Calculated properties

compound; space group; case; functional; remark; mean bond length d_av(Fe–Mn) [Å]; mean bond length d_av(Fe–V) [Å]; mean bond length d_av(Mn–Al) [Å]; mean bond length d_av(V–Al) [Å]
Fe2Mn0.75V0.25Al; I4/mmm; random alloy; r2SCAN; The cell didn't keep the structure that is given, since it was strained by 11%, so its values are those of a distorted form; 2.66; 2.65; 2.57; 2.59